r2SCAN gives CaLaNS in R3m, #160 (at 600 K) a κL along a in a single 100 nm grain of 2.2 W/m-K, a single-grain lattice thermal conductivity κl (b axis, 100 nm grain) of 2.2 W/m-K and a phonon thermal conductivity in the c direction inside one 100 nm grain of 1.6 W/m-K.

r2SCAN predicts that WFe2Ir in P4/mmm has a CIELAB lightness L* of 84, a redness (a*) of -1, a b* coordinate in CIELAB colour space of 4 and a colour coordinate C* (CIELAB) of 4.

rVV10 predicts that a nanosheet of tin sesquioxide (Sn₂O₃) in R-3, #148 (2 layers) has a cleavage energy of 0.33 J m⁻².

r2SCAN predicts that a neutral barium-site vacancy in stillwellite-type BaBAsO₅ (Ba-rich) has a formation enthalpy of 11.44 eV.

r2SCAN gives strontium fluoroberyllate (SrBeF₄) in P2₁/c, #14 a phonon cutoff frequency of 957 1/cm, a frequency of the uppermost LO branch as q → 0 of 957 1/cm, a phonon band centre of 343 1/cm, a Debye temperature θD from the average phonon frequency of 659 K, a max. phononic bandgap width of 192 1/cm and a zero-point energy (ZPE) of 63.8 meV atom⁻¹.

HSE06 predicts that RbCd₂Cl₅ in Cmcm, #63 has a computed energy gap of 4.21 eV.

HSE06 predicts that manganese replacing bismuth in Ba₂LaBiO₆ in C2/m, #12 has a charge-state transition level (+3/+2) referenced to the VBM of 0.39 eV, a charge-state transition level (+3/+2) under the CBM of 3.11 eV, a charge-state transition level (+2/+1) referenced to the VBM of 0.40 eV, a charge-state transition level (+2/+1) under the CBM of 3.09 eV, a charge-state transition level (+1/-1) referenced to the VBM of 1.05 eV and a charge-state transition level (+1/-1) under the CBM of 2.45 eV.

r2SCAN+rVV10 gives GaC₄N₂H₄Cl₃ in C2/c, #15 a first-order pressure coefficient of the electronic gap of -90.8 meV/GPa, a computed volume deformation potential of the band gap aV of 1.30 eV, a computed logarithmic volume derivative of the minimum direct bandgap of 1.20 eV and a bulk modulus B of 14.3 GPa.

r2SCAN predicts that Ga₄Al in P4/mmm, #123 has a (ρλ)_max (worst transport axis) of 8.98 ×10⁻¹⁶ Ω m².

r2SCAN + SOC predicts that hole-type charge carriers in MgGaAlS₄ in I-4, #82 has a largest ratio of power factor to scattering time at room temperature of 31 ×10¹⁰ W/(m K² s), a largest ratio of power factor to scattering time at 600 K of 33 ×10¹⁰ W/(m K² s) and a largest ratio of power factor to scattering time at 900 K of 36 ×10¹⁰ W/(m K² s).

r2SCAN+U predicts that ScWO₄ in Cmmm, #65 has a Sc RMS displacement per axis at 0 K of 0.041 angstrom, a W RMS displacement per axis at 0 K of 0.027 angstrom and an O RMS displacement per axis at 0 K of 0.054 angstrom.

rSCAN gives scandium digermanide (ScGe₂) in Cmcm, #63 (+3.38% shear strain between [100] and [001]) a density of states N(E) averaged over approximately EF ± 0.2 eV of 0.382 states/eV per atom.